Calculated properties

crystal  symmetry  case  functional  remark  result
LaIrAs₂  R-3m, rhombohedral  -  hybrid DFT (HSE06)  -  calculated E_g^SOC 0.00 eV
Ba₃Si₄  P4₂/mnm, tetragonal  -  HSE06 + spin-orbit coupling  -  300 K intrinsic carrier concentration 6.3e+16 cm⁻³; 600 K intrinsic carrier concentration 4.8e+18 cm⁻³; 900 K intrinsic carrier concentration 2.8e+19 cm⁻³
Ti5TaSb2  P-4m2  +2% uniaxial strain along [001]  DFT (LDA)  doubtful: the average over energy may be far from the value at the Fermi level itself, and can even change the other way  N(E) within ~0.2 eV of E_F 1.609 states/eV per atom
Y₄MgIn₂  R-3m, rhombohedral  -  DFT (r2SCAN)  -  net spin moment 0.00 μ_B/atom
TaP  I41md  -  r²SCAN + spin-orbit coupling  The undoped crystal's own electrons and holes change the coefficient by 10 μV/K or more up to 10²⁰ per cm³ at 300 K, up to 10²⁰ at 600 K and up to 10²¹ at 900 K, and the second set's often at heavier doping and lower temperature too. Those values, of which some even have their sign reversed, hang on the overlap, and on giving electrons and holes the same relaxation time. r2SCAN can close a real gap. HSE06 gives these bands no gap  undoped Seebeck coefficient α at 300 K (scattering rate ∝ DOS) 35 uV/K; undoped Seebeck coefficient α at 600 K (scattering rate ∝ DOS) 31 uV/K; undoped Seebeck coefficient α at 900 K (scattering rate ∝ DOS) 25 uV/K
CaCu3Si2  C2/m  -  DFT (r2SCAN)  -  DOS(E_F) 0.42 per eV per atom
Ta₃AlC  Cmcm, orthorhombic  -  DFT (r2SCAN)  -  bare intraband plasma frequency ħω_p 3.68 eV; minimum unscreened ħω_p over polarizations 2.58 eV; lowest bulk plasmon energy 21.23 eV; solar absorptivity of the opaque material 45 %; luminous transmittance of a 10 nm thick film 23 %; energy width ΔE of the hyperbolic window 0.00 eV
Y₂IrGa₈  P4/mmm, tetragonal  -  DFT (r2SCAN)  -  ⟨q_Bader⟩(Y) 1.50 e; ⟨q_Bader⟩(Ir) -1.48 e; ⟨q_Bader⟩(Ga) -0.19 e
DyAu2Si2  I4/mmm  -  DFT (r2SCAN)  -  C11 190 GPa; C12 72.8 GPa; C13 111 GPa; C33 205 GPa; C44 65.5 GPa; C66 29.5 GPa
Ta₅Ge₃C  P6₃/mcm, hexagonal  -  DFT (r2SCAN)  -  C11 404 GPa; C12 152 GPa; C13 121 GPa; C33 356 GPa; C44 98.2 GPa
Mg₁₂AsTe₁₀Br  P-42m, tetragonal  -  hybrid DFT (HSE06)  -  calculated E_g^SOC 2.76 eV
Sr2Ag3Sn6  P-62m  -  DFT (r2SCAN)  -  C_abs/V of a small sphere in water (400–700 nm) 12 μm²/μm³; C_abs/V of a small sphere in water (700–1350 nm) 4.5 μm²/μm³
C₁₄H₂₂N₂Sn  Cmcm, orthorhombic  -  r²SCAN+rVV10  -  volume 8.9 Å³/atom
LiNbTe₃O₁₂  P2, monoclinic  -  r²SCAN shifted to the HSE06 gap  -  refractive index along the a axis at 589 nm 1.95; n (E ∥ b, λ = 589 nm) 2.02; refractive index n_c at 589 nm 2.05
Mo₃Te₄  R-3, rhombohedral  -  DFT-PBEsol  -  bulk modulus B_0 43 GPa
Tl₄CeS₄  C2/m, monoclinic  -  r²SCAN+rVV10  -  volume 27.8 Å³/atom
YbMn2SbO6  P21/c  -  r²SCAN+U  -  net spin moment 0.00 μ_B/atom
NdBi₂O₄Br  P4/mmm, tetragonal  at 300 K  DFT (r2SCAN)  -  median group velocity of heat-carrying phonons along the direction of highest thermal conductivity 1.8 km s⁻¹; τ_median of heat carriers along the axis of largest κ 15 ps
W₂MoGa₂  P4/mbm, tetragonal  -  PET-OMAD-S (machine-learned potential)  -  bulk modulus B_0 228 GPa
Bi₂PdHfSe₆  P-3m1, trigonal  -  r²SCAN+rVV10  -  volume 25.8 Å³/atom
ordered ZrZnIn₀.₅Al₀.₅  P-6m2, hexagonal  -  DFT (r2SCAN)  -  In quadrupolar coupling constant C_Q (absolute value) 164 MHz; highest zero-field quadrupole resonance frequency of the In nuclei 27.4 MHz; electric field gradient (EFG) V_zz at aluminum nuclei 1.86 ×10²¹ V/m²; asymmetry parameter η of the Al EFG tensor 0.00; Al quadrupolar coupling constant C_Q (absolute value) 6.60 MHz; highest zero-field quadrupole resonance frequency of the Al nuclei 1.98 MHz
Sc₃RhCu₂  P-3m1, trigonal  -  DFT (r2SCAN)  -  orbital-resolved DOS at E_F for Sc 3d (eV⁻¹ per Sc atom) 0.69; orbital-resolved DOS at E_F for Rh 4d (eV⁻¹ per Rh atom) 0.25; orbital-resolved DOS at E_F for Cu 3d (eV⁻¹ per Cu atom) 0.12
Mo₂Co  I4/mcm, tetragonal  -  DFT (r2SCAN)  -  ΔE_f 0.13 eV atom⁻¹
a-TiO₂-La₂O₃-Ta₂O₅-Nb₂O₅ (molar ratio 60.1:21.7:14.7:3.5)  -  -  r²SCAN with HSE06's shift  a learned potential made the glass  calculated Tauc gap 4.408 eV; n at 633 nm 2.185
Zr6RuSb2  P-62m  -  DFT (r2SCAN)  -  mean interband ε″ (800–2500 nm) 37
Fe₉Te₈  Fm-3m, cubic  -  DFT (r2SCAN)  -  ΔE_f -0.02 eV atom⁻¹
Ag₁₂AuSb₃  Fmm2, orthorhombic  -  PET-MAD-S 1.6 (machine-learned potential)  -  ΔE_f 0.03 eV atom⁻¹
Y₂IrAu  Fm-3m, cubic  -  DFT (r2SCAN)  -  DOS(E_F) (with SOC) 0.46 per eV per atom
P-43m Cu3TaSe4(110) on I-42d CuInS2(110)  -  -  r²SCAN+rVV10  -  work per unit area to separate the interface into two free surfaces 0.710 J m-2; minimum interfacial distance 2.18 angstrom
Y₄PdAg₂Al  R-3m, rhombohedral  -  DFT (r2SCAN)  -  bulk modulus B_0 76 GPa
Cu₂MgSnS₄  I-42m, tetragonal  -  DFT (r2SCAN)  -  ΔE_f -0.73 eV atom⁻¹
Ba5V3O12F  P63/m  (10-11) surface, ending in half a plane of O over Ba, half a plane of O and O, from the bulk band edges  hybrid DFT (HSE06)  -  conduction band minimum below the vacuum level 0.98 eV